r2SCAN predicts that ZnCuAgSiSe₄ [I-4, #82] has a frequency of the lowest Γ-point optical mode (negative values denote imaginary frequencies) of 42.75 1/cm.